DFT results

V3Ge in #194 was studied in LDA, where its total spin moment equals 0.00 μB/formula unit.

SrSc2O2 in I4/mmm was studied in r2SCAN, where its magnetic moment per formula unit equals 0.00 μB.

Mg16Se13S3 in #194 was studied in r2SCAN, where its M_tot equals 0.00 μB per formula unit.

LiAl3Cr2O8 in #44 was studied in r2SCAN+U, where its net moment equals 0.00 μB/formula unit.

Ba3In2O5Cl2 in #139 was studied in r2SCAN, where its magnetic moment equals 0.00 μB per formula unit.

BaPt2Cd2 in I4/mmm was studied in r2SCAN, where its net magnetic moment equals 0.00 μB/formula unit.

Within PBE, LaNdO3 in #156 (remark: other calculations of this phase find no net moment) is found to have a net moment per formula unit of 3.0 μB.

Within r2SCAN, Pt3RhO5 in #131 is found to have a net magnetic moment per f.u. of 0.00 μ_B.

Co2Ge3O8 in #166 was studied in r2SCAN+U, where its magnetic moment equals 0.00 μB per formula unit.

Tl2AuCoF6 in #2 was studied in r2SCAN, where its magnetic moment equals 0.02 μB/formula unit.

L21 Fe2VSn was studied in optB88-vdW (remark: in its own antiferromagnetic order), where its total magnetic moment equals 0.00 μB/formula unit.

Within r2SCAN+rVV10, Ba3SnTe5 in #173 (remark: the magnetic order is undecided) is found to have a net moment of 0.43 μB/formula unit.

Within r2SCAN, Ti3Mn2N in #155 is found to have a total spin moment of 0.00 μB/formula unit.

Within r2SCAN, Mn2PI in P3m1 (remark: not the ground state) is found to have a net moment of 8.79 μB/formula unit.

NbIrAl in #189 was studied in r2SCAN, where its net magnetic moment equals 0.00 μB/formula unit.

Ca2TiSnO6 in #14 was studied in r2SCAN, where its total magnetic moment equals 0.00 μB per formula unit.